| formula | space group | theory | unit cell volume (20 atoms) [Å³] |
|---|---|---|---|
| GaInS2Se | Cmc2_1, no. 36 | PET-OMAD-S+D3(BJ) (machine-learned potential) | 439.8 |